Computed values

At the r²SCAN+U level, AlCrF6 (aluminum chromium fluoride) in R-3 shows an Al root mean square displacement (1D RMSD) at 0 K of 0.043 angstrom, a Cr root mean square displacement (1D RMSD) at 0 K of 0.036 angstrom and a F root mean square displacement (1D RMSD) at 0 K of 0.058 angstrom. At the r²SCAN+rVV10 level, RbTaCl6 (rubidium tantalum chloride) in C2/c shows a Rb root mean square displacement (1D RMSD) at 0 K of 0.062 angstrom, a Ta root mean square displacement (1D RMSD) at 0 K of 0.038 angstrom and a Cl root mean square displacement (1D RMSD) at 0 K of 0.064 angstrom. According to r2SCAN, CaAs2 in P21/m has a Ca root mean square displacement (1D RMSD) at 0 K of 0.053 angstrom and an As root mean square displacement (1D RMSD) at 0 K of 0.045 angstrom. At the r2SCAN level, Al2Ge2O8Sr in P-3 shows a Sr root mean square displacement (1D RMSD) at 0 K of 0.043 angstrom, an Al root mean square displacement (1D RMSD) at 0 K of 0.044 angstrom, a Ge root mean square displacement (1D RMSD) at 0 K of 0.037 angstrom and an O root mean square displacement (1D RMSD) at 0 K of 0.061 angstrom. According to r2SCAN, NaCl-type HoSe has a Ho root mean square displacement (1D RMSD) at 0 K of 0.038 angstrom and a Se root mean square displacement (1D RMSD) at 0 K of 0.040 angstrom. At the r2SCAN level, WMo3 in P2/m shows a W root mean square displacement (1D RMSD) at 0 K of 0.026 angstrom and a Mo root mean square displacement (1D RMSD) at 0 K of 0.031 angstrom. According to r2SCAN, F5RbSe in Pnma has a Rb root mean square displacement (1D RMSD) at 0 K of 0.057 angstrom, a Se root mean square displacement (1D RMSD) at 0 K of 0.047 angstrom and a F root mean square displacement (1D RMSD) at 0 K of 0.077 angstrom. According to r²SCAN+rVV10, KMgIrCl6 (potassium magnesium iridium chloride) in P-31c has a K root mean square displacement (1D RMSD) at 0 K of 0.066 angstrom, a Mg root mean square displacement (1D RMSD) at 0 K of 0.061 angstrom, an Ir root mean square displacement (1D RMSD) at 0 K of 0.035 angstrom and a Cl root mean square displacement (1D RMSD) at 0 K of 0.061 angstrom. According to r2SCAN, Ba2LaRuO6 (barium lanthanum ruthenium oxide) in C2/m has a Ba root mean square displacement (1D RMSD) at 0 K of 0.040 angstrom, a La root mean square displacement (1D RMSD) at 0 K of 0.032 angstrom, a Ru root mean square displacement (1D RMSD) at 0 K of 0.030 angstrom and an O root mean square displacement (1D RMSD) at 0 K of 0.066 angstrom. According to r2SCAN, NiAs-type AsMn has a Mn root mean square displacement (1D RMSD) at 0 K of 0.045 angstrom and an As root mean square displacement (1D RMSD) at 0 K of 0.042 angstrom. At the r²SCAN+U level, cubic B7ClCr3O13 boracite shows a Cr root mean square displacement (1D RMSD) at 0 K of 0.046 angstrom, a B root mean square displacement (1D RMSD) at 0 K of 0.050 angstrom, an O root mean square displacement (1D RMSD) at 0 K of 0.048 angstrom and a Cl root mean square displacement (1D RMSD) at 0 K of 0.069 angstrom. According to r2SCAN, O5Sc2Se in P21/c has a Sc root mean square displacement (1D RMSD) at 0 K of 0.041 angstrom, a Se root mean square displacement (1D RMSD) at 0 K of 0.038 angstrom and an O root mean square displacement (1D RMSD) at 0 K of 0.059 angstrom. According to r2SCAN, CaCuO7P2 in P21/c has a Ca root mean square displacement (1D RMSD) at 0 K of 0.051 angstrom, a Cu root mean square displacement (1D RMSD) at 0 K of 0.041 angstrom, a P root mean square displacement (1D RMSD) at 0 K of 0.040 angstrom and an O root mean square displacement (1D RMSD) at 0 K of 0.057 angstrom. At the r²SCAN+U level, AsCdCoHO5 in Pnma shows a Cd root mean square displacement (1D RMSD) at 0 K of 0.047 angstrom, a Co root mean square displacement (1D RMSD) at 0 K of 0.042 angstrom, a H root mean square displacement (1D RMSD) at 0 K of 0.124 angstrom, an As root mean square displacement (1D RMSD) at 0 K of 0.036 angstrom and an O root mean square displacement (1D RMSD) at 0 K of 0.061 angstrom. According to r2SCAN, Ba3MgPt2O9 (barium magnesium platinum oxide) in P63/mmc has a Ba root mean square displacement (1D RMSD) at 0 K of 0.038 angstrom, a Mg root mean square displacement (1D RMSD) at 0 K of 0.050 angstrom, a Pt root mean square displacement (1D RMSD) at 0 K of 0.027 angstrom and an O root mean square displacement (1D RMSD) at 0 K of 0.060 angstrom. According to r2SCAN, PtIn8O8 (platinum indium oxide) in Fm-3m has a Pt root mean square displacement (1D RMSD) at 0 K of 0.028 angstrom, an In root mean square displacement (1D RMSD) at 0 K of 0.035 angstrom and an O root mean square displacement (1D RMSD) at 0 K of 0.055 angstrom. According to r2SCAN, ScAu2In in Fm-3m has a Sc root mean square displacement (1D RMSD) at 0 K of 0.049 angstrom, an Au root mean square displacement (1D RMSD) at 0 K of 0.042 angstrom and an In root mean square displacement (1D RMSD) at 0 K of 0.041 angstrom. According to r2SCAN, wesselsite (CuO10Si4Sr) has a Sr root mean square displacement (1D RMSD) at 0 K of 0.042 angstrom, a Cu root mean square displacement (1D RMSD) at 0 K of 0.040 angstrom, a Si root mean square displacement (1D RMSD) at 0 K of 0.042 angstrom and an O root mean square displacement (1D RMSD) at 0 K of 0.064 angstrom. At the r2SCAN level, BrCu6O8Y in Fm-3m shows an Y root mean square displacement (1D RMSD) at 0 K of 0.034 angstrom, a Cu root mean square displacement (1D RMSD) at 0 K of 0.039 angstrom, a Br root mean square displacement (1D RMSD) at 0 K of 0.056 angstrom and an O root mean square displacement (1D RMSD) at 0 K of 0.052 angstrom. At the r2SCAN level, the Y-Mg-Ru compound Y3Mg7Ru in P63/mmc shows an Y root mean square displacement (1D RMSD) at 0 K of 0.043 angstrom, a Mg root mean square displacement (1D RMSD) at 0 K of 0.067 angstrom and a Ru root mean square displacement (1D RMSD) at 0 K of 0.039 angstrom. At the r²SCAN+rVV10 level, Nd2S2Te in P-3m1 shows a Nd root mean square displacement (1D RMSD) at 0 K of 0.037 angstrom, a Te root mean square displacement (1D RMSD) at 0 K of 0.040 angstrom and a S root mean square displacement (1D RMSD) at 0 K of 0.051 angstrom. At the r²SCAN+rVV10 level, MnThTe3 (manganese thorium telluride) in Cmcm shows a Mn root mean square displacement (1D RMSD) at 0 K of 0.057 angstrom, a Th root mean square displacement (1D RMSD) at 0 K of 0.032 angstrom and a Te root mean square displacement (1D RMSD) at 0 K of 0.039 angstrom. At the r2SCAN level, V7S8 (vanadium sulfide) in P-1 shows a V root mean square displacement (1D RMSD) at 0 K of 0.043 angstrom and a S root mean square displacement (1D RMSD) at 0 K of 0.046 angstrom. At the r²SCAN+rVV10 level, Al2Se3 in P3m1 shows an Al root mean square displacement (1D RMSD) at 0 K of 0.054 angstrom and a Se root mean square displacement (1D RMSD) at 0 K of 0.043 angstrom. At the r2SCAN level, monoclinic Cu2S3Si shows a Cu root mean square displacement (1D RMSD) at 0 K of 0.052 angstrom, a Si root mean square displacement (1D RMSD) at 0 K of 0.048 angstrom and a S root mean square displacement (1D RMSD) at 0 K of 0.049 angstrom. At the r²SCAN+U level, SrLaCrO4 (strontium lanthanum chromium oxide) in I4mm shows a Sr root mean square displacement (1D RMSD) at 0 K of 0.038 angstrom, a La root mean square displacement (1D RMSD) at 0 K of 0.033 angstrom, a Cr root mean square displacement (1D RMSD) at 0 K of 0.034 angstrom and an O root mean square displacement (1D RMSD) at 0 K of 0.059 angstrom. According to r²SCAN+rVV10, Ca6Bi2AsP in P21/c has a Ca root mean square displacement (1D RMSD) at 0 K of 0.059 angstrom, a Bi root mean square displacement (1D RMSD) at 0 K of 0.040 angstrom, an As root mean square displacement (1D RMSD) at 0 K of 0.044 angstrom and a P root mean square displacement (1D RMSD) at 0 K of 0.052 angstrom. According to r²SCAN+U, CuNiF6 (copper nickel fluoride) in R-3 has a Cu root mean square displacement (1D RMSD) at 0 K of 0.037 angstrom, a Ni root mean square displacement (1D RMSD) at 0 K of 0.037 angstrom and a F root mean square displacement (1D RMSD) at 0 K of 0.061 angstrom. At the r2SCAN level, B2 AgSc shows a Sc root mean square displacement (1D RMSD) at 0 K of 0.050 angstrom and an Ag root mean square displacement (1D RMSD) at 0 K of 0.048 angstrom.